r2SCAN+rVV10 gives C12H22CdN4O14 (space group P-1) an electron effective mass along a direction 22° from [100] of 9.1 m₀, a me* (10° from [1−11]) of 27 m₀ and a me* (20° from [1−1−1]) of 42 m₀.

r2SCAN+rVV10 predicts that BiIn3Te2 (space group I4/mmm) has a number of electrons in occupied 5p states per In atom of 1.6, a number of electrons in occupied 5s states per Te atom of 1.7, an occupied Te 5s band centre relative to EF of -11.55 eV, a number of electrons in occupied 5p states per Te atom of 4.3 and an occupied Te 5p band centre relative to EF of -3.18 eV.

DFT-HSE06 gives titanium at the vanadium position (8-fold site) in V5B2C (space group I4/mcm) (5% Ti) a mean density of states in a window of roughly ±0.4 eV centred on EF of 0.341 states/eV per atom.

DFT-r2SCAN predicts that phase III sodium sulfate has a modulus of elasticity in shear of 27.3 GPa, a tensile modulus of 69.1 GPa, a negative ratio of transverse to axial strain of 0.27, a mass density of 2.74 g/cm^3, a bulk modulus under hydrostatic loading of 48.7 GPa and an AU of 0.53. In experiments on it, the density is 2.697 g/cm³ (III, 298 K). In experiments on Na2SO4 (thenardite, Fddd), the shear modulus is 22.3 GPa (single crystal, 298 K, isotropic aggregate value) and the bulk modulus is 43.4 GPa (single crystal, 298 K, adiabatic).

r2SCAN+rVV10 gives C14H15BrINO2 (space group P-1) a distance to the convex hull of 217 meV per atom, a cohesive energy per atom of 4.75 eV atom⁻¹, a mass density of 2.11 g/cm^3 and an energy of formation including the spin-orbit interaction of -0.148 eV atom⁻¹.

r2SCAN+rVV10 shifted to the HSE06 gap predicts that RuBrCl5 (space group C2/c) has a refractive index extrapolated to infinite wavelength of 2.45, a high-frequency dielectric constant of 5.98, a real part of the complex refractive index at 589 nm of 3.14, a Δn(λ → ∞) of 0.460, a refractive-index anisotropy at 589 nm of 1.122 and a direct optical absorption onset E_onset at 1 μm⁻¹ of 1.93 eV.

r2SCAN+rVV10 predicts that Sn3(P2O7)2 (space group P-1) has a stiffness matrix element C11 of 132 GPa, a stiffness matrix element C12 of 37.4 GPa, a stiffness matrix element C13 of 21.0 GPa, a stiffness matrix element C22 of 90.0 GPa, a stiffness matrix element C23 of 17.5 GPa and a stiffness matrix element C33 of 77.3 GPa.

r2SCAN with spin–orbit coupling gives TaFeNiRh (space group Pmmm) a total spin magnetisation (μ₀M_spin) of 0.41 T.